cubic AlPtSc4 (F-43m, cubic) | DFT (r2SCAN) | atomic volume 21.3 Å^3/atom
cubic BiK2NpO6 (Fm-3m, cubic) | DFT (r2SCAN) | atomic volume 16.2 Å^3/atom
rhombohedral F6SrTi (R-3m, rhombohedral) | hybrid DFT (HSE06) | atomic volume 13.2 Å^3/atom
monoclinic Ga4O9V2 (C2/m, monoclinic) | hybrid DFT (HSE06) | atomic volume 10.7 Å^3/atom